Calculated properties

Crystal & Symmetry & System & Functional & Remark & Result \\
\hline
Sb3Se8V & R-3m & - & sX-LDA & - & computed band gap 0.00 eV \\
amorphous S-Sb (16 at.% Sb, balance S) & - & - & r2SCAN+rVV10 & a learned potential made the glass & harmonic heat capacity (100 K) 0.300 J/(g K); harmonic heat capacity (150 K) 0.379 J/(g K); harmonic heat capacity (200 K) 0.429 J/(g K); harmonic heat capacity (250 K) 0.460 J/(g K); harmonic heat capacity (300 K) 0.480 J/(g K); harmonic heat capacity (400 K) 0.502 J/(g K) \\
Li2MgGeO4 & Pmn21 & - & r²SCAN & - & bulk modulus 91 GPa \\
CeCu3Rb2Te5 & C2/m & - & r2SCAN+rVV10 & - & net magnetic moment 0.07 μB/atom \\
F6MnTi & R-3 & on the lattice of MnNiF6 & HSE06 & - & net magnetic moment 0.62 μB/atom \\
Ag3Mn4O12Sr & Im-3 & - & HSE06 & - & sizes of the largest moments within atomic spheres (Mn) 3.31 μB; sizes of the largest moments within atomic spheres (Ag) 0.14 μB \\
Sr3Zn3Al8 & Immm & - & r²SCAN & - & colour CIELAB (L*) 83; colour CIELAB (a*) 1; colour CIELAB (b*) -1; colour CIELAB (C*) 1 \\
AgCu4Ir2 & R3m & - & r²SCAN & - & density 13.31 g/cm³; mean distance to the nearest neighbour 2.565 Å; lattice constant a 2.670 Å; lattice constant c 45.24 Å; mean distance from the Ir site to its 12 nearest neighbours 2.687 Å \\